- Ti2Fe (I4/mmm): DFT (r2SCAN) energy above hull (E_hull) 65 meV/atom, atomization energy per atom 4.77 eV per atom, density of states at the Fermi level 1.22 per eV per atom, bare electronic specific heat coefficient γ 8.61 mJ/(mol K²), theoretical density 5.81 g/cm^3
- BaMgBiF (P4/nmm): DFT (PBEsol) lowest Γ-point phonon frequency excluding acoustic modes (imaginary reported as negative) 58.87 cm⁻¹, directionally averaged linear coefficient of thermal expansion (CTE) at room temperature 17.58 ppm/°C, Grüneisen parameter at room temperature 1.343, Cp (300 K) 97.20 J/(mol K), S(298.15 K) 156.56 J/(mol K)
- Zr2CdN (P6_3/mmc): r2SCAN, harmonic, at constant volume molar heat capacity at constant volume at 298 K (harmonic, r²SCAN) 87.6 J/(mol K)
- Gd3NiPdAgIn3 (P-6): DFT (r2SCAN) energy above hull (E_hull) 0.0 meV/atom, atomization energy per atom 4.06 eV per atom, density of states at the Fermi level 0.68 per eV per atom, bare electronic specific heat coefficient γ 14.31 mJ/(mol K²), theoretical density 9.11 g/cm^3
- Tl6ReCl12 (R-3): r2SCAN+rVV10 energy above hull (E_hull) 134 meV/atom, atomization energy per atom 3.01 eV per atom, density of states at the Fermi level 0.44 per eV per atom, bare electronic specific heat coefficient γ 19.8 mJ/(mol K²), theoretical density 5.51 g/cm^3, ΔEf with SOC -0.965 eV per atom
- BaLu2O4 (Fd-3m): DFT (r2SCAN) vibrational entropy at 50 K 18.2 J/(mol K), vibrational entropy at 100 K 55.3 J/(mol K), vibrational entropy at 200 K 123.9 J/(mol K), vibrational entropy at 298 K 178.5 J/(mol K), vibrational entropy at 600 K 289.8 J/(mol K), vibrational entropy at 1000 K 376.6 J/(mol K)
- Li4As2O7 (P-1): DFT (r2SCAN) Cv(50 K) 27 J/(mol K), Cv(100 K) 78 J/(mol K), Cv(200 K) 170 J/(mol K), Cv(298 K) 226 J/(mol K), Cv(600 K) 291 J/(mol K), Cv(1000 K) 311 J/(mol K)
- Y6ZrS8 (Fm-3m): DFT (r2SCAN) energy above hull (E_hull) 40 meV/atom, atomization energy per atom 5.85 eV per atom, density of states at the Fermi level 0.43 per eV per atom, bare electronic specific heat coefficient γ 15.3 mJ/(mol K²), theoretical density 4.45 g/cm^3
- Mg2HfRh4Ga (P4/mmm): DFT (r2SCAN) energy above hull (E_hull) 0.0 meV/atom, atomization energy per atom 5.13 eV per atom, density of states at the Fermi level 0.21 per eV per atom, bare electronic specific heat coefficient γ 3.92 mJ/(mol K²), theoretical density 9.91 g/cm^3, ΔEf with SOC -0.835 eV per atom
- LaFeSi (P4/nmm), -1.5% (100) biaxial strain: PBEsol+DMFT electronic heat capacity coefficient 9.363 mJ/(mol K²)
- SrPd2SnP (I4mm), -2.4% (001) biaxial strain: PBEsol+DMFT electronic heat capacity coefficient 4.395 mJ/(mol K²)
- Mg2Sn2As3P (C2): r2SCAN+rVV10 vibrational entropy at 50 K 34.4 J/(mol K), vibrational entropy at 100 K 92.8 J/(mol K), vibrational entropy at 200 K 192.0 J/(mol K), vibrational entropy at 298 K 262.4 J/(mol K), vibrational entropy at 600 K 395.2 J/(mol K), vibrational entropy at 1000 K 496.0 J/(mol K)
- BiZn2RhO5 (Cmcm): PET-MAD, harmonic, on a structure that the potential relaxed and DFT didn't MLIP ratio of the top to the bottom of the first phonon gap (1 if gapless) 1, zero-point energy from a machine-learned potential 59.1 meV/atom, vibrational entropy at 298 K from a machine-learning potential 199.8 J/(mol K)
- BiSc2RuO8 (Cmmm): DFT (r2SCAN) vibrational entropy at 50 K 11 J/(mol K), vibrational entropy at 100 K 48 J/(mol K), vibrational entropy at 200 K 139 J/(mol K), vibrational entropy at 298 K 221 J/(mol K), vibrational entropy at 600 K 401 J/(mol K), vibrational entropy at 1000 K 547 J/(mol K)
- LaNiCuGaSn (P4/nmm): DFT (r2SCAN) energy above hull (E_hull) 50 meV/atom, atomization energy per atom 4.23 eV per atom, density of states at the Fermi level 0.59 per eV per atom, bare electronic specific heat coefficient γ 7.00 mJ/(mol K²), theoretical density 7.75 g/cm^3, ΔEf with SOC -0.517 eV per atom
- Hf2AlSi (P2_1/m): DFT (r2SCAN) energy above hull (E_hull) 52 meV/atom, atomization energy per atom 5.91 eV per atom, density of states at the Fermi level 0.46 per eV per atom, bare electronic specific heat coefficient γ 4.36 mJ/(mol K²), theoretical density 9.51 g/cm^3, ΔEf with SOC -0.668 eV per atom